With rVV10, we obtain for a two-dimensional (2D) nanosheet of Mo2S5TeW in Cm (thickness 1 layer) a cleavage energy of 0.4 J/m². With r2SCAN+SOC, we obtain for electrons in Sr6YGa(BO3)6 in R-3 a Seebeck coefficient at 900 K (doping 1e+18 per cm³) of -558 μV/K, a Seebeck coefficient at 900 K (doping 1e+19 per cm³) of -361 μV/K and a Seebeck coefficient at 900 K (doping 1e+20 per cm³) of -175 μV/K. With r2SCAN, we obtain for C2OY4 in Imma an electrons outside the atoms per formula unit of 0.60. Calculations on Nb2SbO6 in C2/c with r2SCAN yield a nearest neighbours (Nb–O) of 1.84 Å and a nearest neighbours (Sb–O) of 2.02 Å.